First-principles data

r²SCAN predicts that tetragonal BaCaIr$_{2}$N$_{2}$ [P$\bar{4}$m2, No. 115] has an interband ε$_{2}$ at 0.5 eV of 18, an interband ε$_{2}$ at 0.75 eV of 22, an interband ε$_{2}$ at 1 eV of 15, an interband ε$_{2}$ at 1.25 eV of 12, an interband ε$_{2}$ at 1.5 eV of 8.5 and an interband ε$_{2}$ at 2 eV of 4.1.
r²SCAN predicts that the (211) surface of PrRu4Sb12 [Im-3] (ending in Sb over Sb and Sb) has a work function φ of 4.68 eV.
r²SCAN gives orthorhombic Ba$_{2}$Au$_{6}$AlSi [Immm, No. 71] an interband ε$_{2}$ at 3 eV of 9.7 and an interband ε$_{2}$ at 5 eV of 5.2.
r2SCAN+rVV10 predicts that K3La2PmTe6 [C2/m] has a CBM effective mass of 0.55 m_0.